DFT results

Formula & Symmetry & Case & Theory & Remark & Result & experimental value \\
\hline
BaInGeF & P4/nmm & at 300 K & r2SCAN+rVV10 & - & frequency below which heat is carried (50%) 44 cm-1; frequency below which heat is carried (90%) 98 cm-1 & - \\
Sn$_2$Cd$_3$S$_2$Te$_3$ & R$\bar{3}$m & - & GGA-PBEsol & - & lowest optical phonon at the zone centre (negative if imaginary) 35.37 cm⁻¹ & - \\
SnSSe & P6$_3$mc & - & rev-vdW-DF2 & without LO-TO splitting & highest zone-center phonon frequency 310 cm-1 & - \\
LiVF$_3$ & R3c & - & r2SCAN+U & - & electron density of states mass 0.38 m_e; effective density of conduction states at 300 K 5.9e+18 per cm³; distance to the next conduction band of its spin 0.73 eV; distance to the conduction bottom of the other spin 0.67 eV; hole mass 13 m_e; hole density of states mass 7.6 m_e & - \\
BaRuO$_4$Cl & P$\bar{1}$ & - & r²SCAN & - & effective density of valence states at 300 K 5.8e+20 per cm³; distance to the next valence band of its spin 0.00 eV; distance to the valence top of the other spin 1.24 eV & - \\
BAl3P4 & Amm2 & - & HSE & - & calculated band gap 1.66 eV & - \\
CsYVBr6 & P312 & - & r2SCAN+U+rVV10 & - & mean spins with what they induce (V) 3 μB & - \\
CaAl2Si2-type BaCd$_2$As$_2$ & - & Cd$_{i}$, in the growth that favours it most & r2SCAN+rVV10 with HSE06 band edges & further charges may be stable & formation energy with Fermi level at valence band top (charge +2) 0.63 eV; formation energy with Fermi level at valence band top (charge +1) 1.38 eV; formation energy with Fermi level at valence band top (charge 0) 2.35 eV & - \\
amorphous Zn46In26Hf15Ga13 oxide & - & - & r2SCAN+rVV10 & a learned potential made the glass; this method failed its lab check; its conductivities tend to be low & Allen-Feldman thermal conductivity (600 K) 0.903 W/(m K) & - \\
Sr$_2$Ag$_4$InGa$_3$ & P$\bar{4}$m2 & - & r²SCAN & - & permittivity at 633 nm (ε1) -14; permittivity at 633 nm (ε2) 12 & - \\
Y2CI2 & P-3m1 & - & rev-vdW-DF2 & - & shear modulus (Hill average) 22.30 GPa; Young's modulus (Hill average) 55.82 GPa; elastic constant C11 117.5 GPa; elastic constant C12 31.46 GPa; elastic constant C13 9.39 GPa & - \\
CuTlTe$_2$ & P$\bar{4}$m2 & - & BEEF-vdW & - & shear modulus (Hill average) 13.07 GPa; Young's modulus (Hill average) 34.61 GPa; elastic constant C11 53.47 GPa; elastic constant C12 17.66 GPa; elastic constant C13 27.50 GPa; elastic constant C33 43.33 GPa & - \\
ZnSe & - & +0.5% uniaxial strain along [110] & GGA-PBEsol & - & lowest optical phonon at the zone centre (negative if imaginary) 208.4 cm⁻¹; mean lattice thermal conductivity at 300 K 19.24 W/(m K); mean lattice thermal conductivity at 300 K with a single isotope of each element 20.25 W/(m K) & unstrained ZnSe (F-43m): thermal conductivity 18 W/(m K) (300 K, CVD material) \\
Ba$_4$Y$_2$Cu$_5$PdO$_{14}$ & Fmmm & - & r2SCAN+U & - & electrons per atom (filled shells, Ba 5p) 5.9; band centre from the Fermi level (filled shells, Ba 5p) -11.01 eV; electrons per atom (filled shells, Y 4d) 1.2; band centre from the Fermi level (filled shells, Y 4d) -3.22 eV; electrons per atom (filled shells, Cu 3d) 9.2; band centre from the Fermi level (filled shells, Cu 3d) -3.89 eV & - \\
NaCu$_2$(SeO$_4$)$_2$(OH)$_2$ & C2/m & - & r²SCAN & - & rms displacement at 298 K (H, a) 0.184 Å; rms displacement at 298 K (H, b) 0.165 Å; rms displacement at 298 K (H, c) 0.136 Å; rms displacement at 298 K (Se, a) 0.088 Å; rms displacement at 298 K (Se, b) 0.097 Å; rms displacement at 298 K (Se, c) 0.100 Å & - \\
Na$_2$CuPdF$_8$ & Cmmm & - & r²SCAN & - & formation energy -2.12 eV/atom & - \\